Computed values

BaAuUTe3 (Cmcm, orthorhombic) by r2SCAN+rVV10 -> site moments (U) 2.77 μB
YPO4 (100) with a cubic HfO2 (111) overlayer by r2SCAN+rVV10 with HSE06 band edges -> valence offset (film less substrate) 0.40 eV, conduction offset (film less substrate) -2.04 eV
Cr3AgO8 (P-1) by PBEsol+DMFT -> largest lasting moment of a d shell in the paramagnet 2.818 μB, largest instantaneous moment of a d shell 3.002 μB
MgLa2YO (P4/mmm, tetragonal), Mg_La⁰ defect, 30-atom supercell, referenced to the pure elements by r²SCAN -> formation energy 1.1 eV